Simulation summary

* In2Cr3O8 (C2/m): r2SCAN+U largest magnetic moment from the spin density integrated over an atomic sphere 2.39 μ_B